Computed values

Within r2SCAN+rVV10, monoclinic AsGaO4 (space group P21/c) is found to have an energy of the next band above the CBM at the same k-point, relative to the CBM of 2.96 eV, a minimum energy spacing between the highest and second-highest valence bands near the band edge of 0.06 eV, a minimum eigenvalue of the hole effective-mass tensor of 2.27 m₀, an effective hole mass m_h* along the direction of largest mass of 9.34 m₀, an abs(E_v↑ − E_v↓) of 0.00 eV and a separation ΔE between the top valence band and the next lower band at the hole band edge of 0.15 eV.